- tetragonal B2Ir2Zn [I4/mmm], (101) face, a half-occupied layer of Zn termination above B: r2SCAN outward relaxation of surface Zn atoms relative to the slab center -0.05 Å
- orthorhombic Cd4OS3 [Pmn21], (010) face, Cd termination above S: r2SCAN outward relaxation of surface Cd atoms relative to the slab center -0.58 Å
- hexagonal GeSb3Zr5 [P63/mcm], (10-10) face, Sb termination above Zr: r2SCAN outward relaxation of surface Sb atoms relative to the slab center 0.09 Å
- Chevrel phase CaMo6S8, (11-20) face, S termination above S: r2SCAN outward relaxation of surface S atoms relative to the slab center 0.10 Å
- LaY2Ni4Zn2 [C2/m], (010) surface, ending in LaY2Ni4Zn2 over LaY2Ni4Zn2: r2SCAN outward relaxation of surface La atoms relative to the slab center 0.26 Å, outward relaxation of surface Ni atoms relative to the slab center -0.17 Å, outward relaxation of surface Zn atoms relative to the slab center -0.02 Å, outward relaxation of surface Y atoms relative to the slab center 0.02 Å
- tetragonal KNaNbNdO5 [P4/nmm], (100) face, 2 O termination above KNaNdNbO: r2SCAN outward relaxation of surface O atoms relative to the slab center -0.10 Å
- apatite-type Ba5FMn3O12, (10-11) face, a half-occupied layer of O termination above Ba, a half-occupied layer of O and O: r2SCAN+U outward relaxation of surface O atoms relative to the slab center -0.12 Å
- Pd3Te2 [R32], (10-11) surface, ending in PdTe over Pd: r2SCAN outward relaxation of surface Pd atoms relative to the slab center -0.16 Å, outward relaxation of surface Te atoms relative to the slab center 0.06 Å